Calculated properties

We ran DFT (r2SCAN) on orthorhombic La2Ag3Sn6 (Cmcm) and found that its electron occupation of the 5s subshell per tin atom is 1.5, its E_F-referenced center of mass of the occupied Sn 5s partial DOS is -7.32 eV, its electron occupation of the 5p subshell per tin atom is 2.8 and its E_F-referenced center of mass of the occupied Sn 5p partial DOS is -2.54 eV.

We ran DFT (r2SCAN) on orthorhombic K2Li4BiSb (Pmm2) (uniaxially strained by -1.5% along [001]) and found that its energy difference ΔE with respect to the unstrained lattice is 0.251 meV/atom and its stress along the uniaxial loading direction (positive for tension) is -0.194 GPa.

When tetragonal ZrCuSiAs (P4/nmm) is calculated with HSE06 + spin-orbit coupling, the Seebeck tensor component S_aa at 900 K without doping is -19 μV K⁻¹, the intrinsic Seebeck coefficient along the c axis at 300 K is -1 μV K⁻¹ and the intrinsic Seebeck coefficient along the c axis at 900 K is -4 μV K⁻¹.

When tetragonal SrMg2Sn2 (I4/mmm) (uniaxially strained by -1.2% along [110]) is calculated with hybrid DFT (HSE06) (remark: without LO-TO splitting), the highest-frequency Γ mode without LO–TO splitting is 252 cm-1.

When monoclinic Ba3Au8Sn3 (C2/m) is calculated with DFT (r2SCAN), the N(E_F) with SOC is 0.42 per eV per atom.

We ran PBEsol+DMFT on a (100) film of Mn2AlSi (about 8 Å thick (on the ordered crystal's own axes)) and found that its largest lasting magnetic moment of any d shell in the paramagnetic regime is 2.658 μ_B and its max. d-shell μ_inst is 3.004 μ_B.

When triclinic Sc2V3O8 (P-1) is calculated with r2SCAN+U, the zz component of the Sc electric-field-gradient tensor in its principal axis system is -3.43 ×10²¹ V/m², the electric field gradient asymmetry η at the scandium nucleus is 0.26, the unsigned quadrupole coupling constant (QCC) of Sc is 18.2 MHz and the highest nuclear quadrupole resonance frequency of scandium is 3.88 MHz.

When orthorhombic Sr2MgRhO5 (Cmc21) is calculated with DFT (r2SCAN), the electron effective mass m_n* (density of states) is 3.6 m₀, the effective density of states in the conduction band at 300 K is 1.7e+20 cm⁻³, the splitting between the lowest CB and the next like-spin CB is 0.00 eV, the opposite-spin CB edge relative to the overall CB minimum is 1.20 eV, the hole effective mass m_p* is 4.7 m₀ and the valence-band density-of-states effective mass is 6.6 m₀.

When monoclinic Cs3FeI3Br2F (Pc) is calculated with r2SCAN+U, the ρ is 4.12 g/cm^3 and the E_hull (compound itself excluded from the hull) is 74 meV/atom.

When rhombohedral Ti5N3H2 (R-3m) is calculated with DFT (r2SCAN), the titanium 3d density of states at the Fermi energy per eV per titanium atom is 0.83, the nitrogen 2p density of states at the Fermi energy per eV per nitrogen atom is 0.12 and the hydrogen 1s density of states at the Fermi energy per eV per hydrogen atom is 0.006.

When monoclinic RbMgHgBr5 (C2/c) is calculated with r2SCAN+rVV10, the energy above the convex hull is 48 meV/atom, the E_coh per atom is 2.67 eV/atom, the ρ is 4.57 g/cm^3 and the ΔH_f (incl. SOC) is -1.314 eV/atom.

We ran r2SCAN+rVV10 on monoclinic TcOCl2 (C2/m) and found that its average net Bader charge per Tc atom is 1.82 e, its average net Bader charge per O atom is -0.91 e and its average net Bader charge per Cl atom is -0.45 e.

We ran r2SCAN+U on monoclinic KCe2Br6 (C2/m) and found that its average Bader volume of K is 23.5 Å3, its average Bader volume of Ce is 23.2 Å3 and its average Bader volume of Br is 46.4 Å3.

When trigonal Bi2Te2BrCl (P3m1) is calculated with r2SCAN+rVV10, the VBM-referenced center of mass of the occupied Te 5p partial DOS is -1.79 eV, the electron occupation of the 4p subshell per bromine atom is 5.4, the VBM-referenced center of mass of the occupied Br 4p partial DOS is -2.40 eV, the electron occupation of the 3p subshell per chlorine atom is 5.5 and the VBM-referenced center of mass of the occupied Cl 3p partial DOS is -2.93 eV.

When rhombohedral Sr3YPt8 (R3m) is calculated with DFT (r2SCAN), the ħω_p (intraband, unscreened) is 4.18 eV, the −Re(ε)/Im(ε) at a wavelength of 633 nm is 0.17, the opaque-surface solar absorptance α_sol is 40 %, the VLT (10 nm film) is 25 %, the hyperbolic bandwidth is 0.00 eV and the ⟨ε_2^inter⟩ (800–2500 nm) is 27.

When cubic UFe4P12 (Im-3) is calculated with DFT (r2SCAN), the net magnetization is 0.10 T. Measurements on UFe4P12 (Im-3) find a saturation moment per atom of 0.112 μB (filled skutterudite, single crystal, 1.9 K, magnetisation reached at 3 T).

We ran DFT (r2SCAN) on Ni3Sn-type LaAl3 (P63/mmc) and found that its high-energy cut-off of the phonon spectrum is 41 meV.

When orthorhombic Ag2SnGeS4 (Pmn21) is calculated with DFT (r2SCAN), the one-dimensional rms displacement of Ag atoms at 298 K is 0.179 Å, the one-dimensional rms displacement of Sn atoms at 298 K is 0.141 Å, the one-dimensional rms displacement of Ge atoms at 298 K is 0.114 Å and the one-dimensional rms displacement of S atoms at 298 K is 0.132 Å.

We ran r2SCAN+rVV10 on tetragonal Al2Se2S (I41md) and found that its one-dimensional rms displacement of Al atoms at 0 K is 0.054 Å, its one-dimensional rms displacement of Se atoms at 0 K is 0.045 Å and its one-dimensional rms displacement of S atoms at 0 K is 0.067 Å.

We ran r2SCAN+rVV10 on monoclinic RbMgScSe3 (P21/m) and found that its E(VB) − E(VB−1) is 0.13 eV.

We ran r2SCAN+rVV10 with HSE06 band edges on the v(Sb) defect in monoclinic InSbSe (Cm) (Wyckoff position 2a (0.68, 0, 0.56)) and found that its trap level E_t − E_v (+1/0) is 0.11 eV, its trap depth E_c − E_t (+1/0) is 1.40 eV, its trap level E_t − E_v (0/-1) is 0.95 eV and its trap depth E_c − E_t (0/-1) is 0.56 eV.

When cubic ZnCu3 (Fm-3m) is calculated with DFT (r2SCAN), the D(E) averaged from about 0.2 eV below to about 0.2 eV above E_F is 0.280 states/eV per atom and the average v_F is 12.13 10⁵ m/s.

When orthorhombic Y4SbSe2 (Cmcm) is calculated with r2SCAN+rVV10, the ħω_p (intraband, unscreened) is 2.14 eV, the unscreened plasma energy (minimum over polarisation directions) is 2.00 eV, the energy of the lowest-lying plasmon is 15.02 eV, the −Re(ε)/Im(ε) at a wavelength of 633 nm is 0.04, the opaque-surface solar absorptance α_sol is 52 % and the VLT (10 nm film) is 43 %.

We ran DFT (r2SCAN) on tetragonal MgCuSn2P4 (I-4) and found that its real permittivity ε′ at 633 nm is 10 and its imaginary part of the relative permittivity at 633 nm is 1.7.

When monoclinic Ca2LuReO6 (P21/c) is calculated with DFT (r2SCAN), the atomic volume is 12.6 Å^3/atom.

We ran MACE-MPA-0 (machine-learned potential) on Ag2Sn3GeAs6 (P1) and found that its lowest optical phonon frequency at Γ (imaginary shown as negative) is 31.06 cm-1.

We ran DFT (r2SCAN) on SrMg2Au2 (P4/mmm) and found that its N(E_F) with SOC is 0.41 per eV per atom.

When orthorhombic Ba(OH)2·3H2O (Pnma) is calculated with r2SCAN+rVV10, the c_v at 298 K is 0.743 J/(g K).

When Al2CS (I-42d) is calculated with r2SCAN+rVV10, the ρ is 2.69 g/cm^3, the E_hull (compound itself excluded from the hull) is -22 meV/atom and the E_coh per atom is 5.30 eV/atom.

We ran mBEEF on orthorhombic YRhPtPd (Pmmm) (at the lattice parameters of ScRhPtPd) and found that its D(E) averaged from about 0.2 eV below to about 0.2 eV above E_F is 0.873 states/eV per atom and its average v_F is 4.063 10⁵ m/s.

We ran DFT (r2SCAN) on monoclinic Ag3SnP7 (P21/m) and found that its static dielectric constant ε_0 is 15.4.

When the K(i) (q = 0) defect in antifluorite K2IrBr6 (36-atom host supercell) is calculated with hybrid DFT (HSE06), the D(E) averaged from about 0.4 eV below to about 0.4 eV above E_F is 0.578 states/eV per atom.